Q: What does r²SCAN+SOC give for ZnPdCuSn (I-4m2)?
A: The unit-cell volume (Z = 2) is 123.2 Å³ and the volume per atom is 15.40 Å³.

Q: What does r2SCAN give for SrPdPt (Imma)?
A: The unit-cell volume is 241.5 Å³, the number of formula units Z is 4 and the volume per atom is 20.12 Å³.

Q: What does r2SCAN give for La$_{2}$YRh$_{4}$Ga$_{3}$ (#115)?
A: The unit-cell volume (Z = 1) is 201.7 Å³ and the volume per atom is 20.17 Å³.

Task: estimate the PET-OMAD-S (machine-learned potential) result for La3Pd6Zn2Al (P-3m1).
Answer: unit-cell volume 241.2 Å³ and number of formula units Z 1

Q: What does MACE-MPA-0 (machine-learned potential) give for MgCdZn$_{4}$Se$_{6}$ (#8)?
A: The unit-cell volume (Z = 2) is 607.6 Å³.

Q: What does r²SCAN+rVV10 give for BaPd2Ga (P63/mmc)?
A: The unit-cell volume is 185.6 Å³ and the number of atoms in the cell is 8.

Q: What does r2SCAN give for wurtzite indium phosphide (#186)?
A: The unit-cell volume is 103.0 Å³ and the number of atoms in the cell is 4.

Q: What does r²SCAN+rVV10 give for Cs$_{2}$O (caesium oxide) (#60)?
A: The unit-cell volume is 365.8 Å³, the number of formula units Z is 4 and the volume per atom is 30.48 Å³.

Q: What does r2SCAN give for SrTaRuAs2 (I-4m2)?
A: The unit-cell volume is 211.3 Å³, the number of atoms in the cell is 10 and the volume per atom is 21.13 Å³.

Task: estimate the PBEsol result for InTe (indium monotelluride) (#194).
Answer: unit-cell volume 118.4 Å³, number of formula units Z 2 and volume per atom 29.59 Å³

Task: estimate the HSE12+SOC result for CaRuSi2 (P4/mmm).
Answer: unit-cell volume 64.01 Å³ and number of atoms in the cell 4

Task: estimate the MACE-MPA-0 (machine-learned potential) result for ordered Sc$_{2}$Hf$_{0.5}$Ti$_{0.5}$In$_{3}$ (#139).
Answer: unit-cell volume 522.6 Å³, number of atoms in the cell 24 and volume per atom 21.78 Å³

Q: What does PBEsol give for Rb2AgSbCl6 (Fm-3m)?
A: The unit-cell volume (40 atoms) is 1160 Å³.

Task: estimate the rMS-RPBEl result for MgZn3Se3Te (Amm2).
Answer: unit-cell volume 411.7 Å³ and number of formula units Z 2

Task: estimate the rVV10 result for ZrPt$_{2}$Se$_{3}$Te$_{3}$ (#8).
Answer: unit-cell volume (18 atoms) 459.1 Å³

Q: What does r²SCAN+rVV10 give for TiSi5C6 (P3m1)?
A: The unit-cell volume (12 atoms) is 128.9 Å³.

Task: estimate the r2SCAN result for Ca4Au4AsPBi2 (P3m1).
Answer: unit-cell volume 290.7 Å³ and number of formula units Z 1

Q: What does SevenNet-l3i5 (machine-learned potential) give for Ba2SrSn3O9 (Cmmm)?
A: The unit-cell volume is 432.6 Å³ and the number of atoms in the cell is 30.

Q: What does MS-B86bl give for chalcopyrite zinc silicon arsenide?
A: The unit-cell volume is 348.6 Å³ and the number of formula units Z is 4.

Task: estimate the r2SCAN result for ordered PbHf$_{0.25}$Zr$_{0.25}$Ti$_{0.5}$O$_{3}$ (#107).
Answer: unit-cell volume 543.3 Å³, number of atoms in the cell 40 and volume per atom 13.58 Å³

Task: estimate the MACE-MPA-0 (machine-learned potential) result for ordered Ba$_{0.5}$Ca$_{0.5}$TiO$_{3}$ (#38).
Answer: unit-cell volume (20 atoms) 253.5 Å³

Task: estimate the PBEsol result for ordered GaP$_{0.6}$As$_{0.4}$ (#44).
Answer: unit-cell volume 421.7 Å³ and number of atoms in the cell 20

Task: estimate the PBE+D3(BJ) result for W$_{2}$MoS$_{6}$ (#8).
Answer: unit-cell volume (Z = 2) 311.5 Å³

Task: estimate the MACE-MPA-0 (machine-learned potential) result for Ir$_{3}$PtGa$_{4}$ (#123).
Answer: unit-cell volume (8 atoms) 115.5 Å³

Q: What does HSEsol give for Cs$_{16}$AgCu$_{15}$Se$_{16}$ (#12)?
A: The unit-cell volume (Z = 2) is 3129 Å³.

Task: estimate the PET-MAD-S 1.6 (machine-learned potential) result for YGa$_{2}$AlN$_{4}$ (#119).
Answer: unit-cell volume 171.7 Å³, number of formula units Z 2 and volume per atom 10.73 Å³

Task: estimate the r2SCAN result for IrF$_{3}$ (iridium trifluoride) (#227).
Answer: unit-cell volume (Z = 16) 1094 Å³

Q: What does r2SCAN give for W$_{4}$NiSi$_{3}$ (#140)?
A: The unit-cell volume is 435.5 Å³ and the number of atoms in the cell is 32.

Task: estimate the r²SCAN+rVV10 result for SrPb$_{4}$Bi$_{5}$Cu$_{5}$O$_{10}$Se$_{5}$ (#85).
Answer: unit-cell volume (60 atoms) 1080 Å³ and volume per atom 18.00 Å³

Q: What does PET-OMat-S (machine-learned potential) give for TaScS$_{2}$ (#187)?
A: The unit-cell volume (Z = 1) is 80.21 Å³.

Task: estimate the PET-OMat-S (machine-learned potential) result for Be$_{4}$MgSe$_{4}$Te (#44).
Answer: unit-cell volume (Z = 2) 402.8 Å³ and volume per atom 20.14 Å³

Task: estimate the r²SCAN+U result for orthoferrite ytterbium ferrite.
Answer: unit-cell volume 220.8 Å³ and number of formula units Z 4